First-principles data

Li4Cr3Ti2V3O16 [P1] by r2SCAN+U => unit-cell volume (Z = 1) 275.2 Å³
CuSnSb2 [I-42d] by PET-MAD-S 1.6 (machine-learned potential) => cell volume (Z = 4) 471.4 Å³, volume per atom 29.46 Å³
TbGaI [P-3m1] by optB86b-vdW => unit cell volume 171.7 Å³, number of atoms in the cell 6
AlN [F-43m] by HSEsol => volume of the unit cell 82.22 Å³, number of formula units Z 4